r2SCAN+D4 predicts that MgSe in R3m has a static dielectric constant of 6.6.

PBE+D4 predicts that an ultrathin sheet of rhombohedral InSe (thickness of 2 layers) has a surface ionization energy of 5.66 eV.